Formula & Symmetry & Method & Result \\
\hline
BaSrRu2O6 & P63/mmc & r2SCAN & conventional cell volume 261.8 Å³; number of atoms in the cell 20 \\
Sr2CdIrO6 & #14 & r2SCAN & conventional cell volume 271.4 Å³; number of formula units Z 2 \\
GeAsSe & Pnna & PBE+D3(BJ) & conventional cell volume 599.9 Å³; number of formula units Z 8; volume per atom 25.00 Å³ \\
NbW4Cr5 & #123 & PET-OMat-S (machine-learned potential) & conventional cell volume 140.8 Å³; number of formula units Z 1 \\
Sr2Ag8ZnHg & #187 & PBEsol & conventional cell volume 251.6 Å³; number of formula units Z 1 \\
Co4Al & #87 & r2SCAN & conventional cell volume 113.5 Å³; number of atoms in the cell 10 \\
Sr2HfNbSe6 & P4/mmm & optB88-vdW & conventional cell volume 275.3 Å³; number of atoms in the cell 10 \\
ZrGeSi2O8 & #6 & PBEsol & conventional cell volume 113.2 Å³; number of formula units Z 1 \\